Calculated properties

According to Boltzmann equation in r²SCAN, CuBS2 (space group I-42d) (temperature: 300) has a r2SCAN direction-averaged lattice thermal conductivity κL at 300 K of 11.7 W/(m·K), a worst-direction phonon thermal conductivity kph at 300 K (Boltzmann transport, r2SCAN) of 11.08 W/(m·K), a κph anisotropy ratio (max/min, 300 K, r2SCAN-BTE) of 1.17, a mean fractional phonon linewidth at T = 300 K from r²SCAN Boltzmann transport calculations of 1.60 % and an off-diagonal fraction κOD/κL at 300 K (BTE, r2SCAN) of 1.91 %.